Computed values

La4NiCu3 (space group Pm) by DFT (r2SCAN) -> states at the Fermi level per eV per atom of its element (La 5d) 1.28, states at the Fermi level per eV per atom of its element (La 4f) 0.11, states at the Fermi level per eV per atom of its element (Ni 3d) 0.40, states at the Fermi level per eV per atom of its element (Cu 3d) 0.090
Mn3PdS6 (space group R-3) by DFT (r2SCAN) (remark: without scattering by electrons or spins; metallic, and in good metals electrons carry most of the heat; the lattice part leaves out scattering by electrons, so may be too high) -> lattice thermal conductivity along a at 300 K by the Boltzmann equation in r2SCAN 3.42 W/(m K), lattice thermal conductivity along b at 300 K by the Boltzmann equation in r2SCAN 3.42 W/(m K), lattice thermal conductivity along c at 300 K by the Boltzmann equation in r2SCAN 2.02 W/(m K), mean lattice thermal conductivity with one isotope of each element at 300 K by the Boltzmann equation in r2SCAN 2.97 W/(m K), lattice thermal conductivity in its best direction at 300 K by the Boltzmann equation in r2SCAN 3.42 W/(m K)